With hybrid DFT (HSE06), we obtain for B2CS in I-42d a volume of the unit cell of 139.4 Å³ and a number of formula units Z of 4.
Calculations on Rb2MgC2O6 in R-3m with TPSS yield a unit-cell volume (hexagonal axes, Z = 3) of 455.3 Å³.
With GFN1-xTB (tight binding), we obtain for GeSi5 in P-6m2 a conventional cell volume of 268.3 Å³ and a number of formula units Z of 2.
With DFT-PBEsol, we obtain for Al2In3N7Y2 in R3m a unit-cell volume (hexagonal axes, 42 atoms) of 498.5 Å³.
Calculations on N3Na3W in Cc with DFT (r2SCAN) yield a unit cell volume of 850.6 Å³ and a number of atoms in the cell of 56.
With DFT (r2SCAN), we obtain for MoCr3Al2C2 in P3m1 a cell volume V (8 atoms) of 92.06 Å³.
Calculations on Co3Ge3NiSi in R3 with PET-OMat-S (machine-learned potential) yield a volume of the conventional unit cell (hexagonal axes, 24 atoms) of 292.3 Å³ and a volume per atom of 12.18 Å³.
Calculations on Mn6ZnGaN2 in Fm-3m with MACE-MPA-0 (machine-learned potential) yield a unit cell volume (40 atoms) of 443.2 Å³.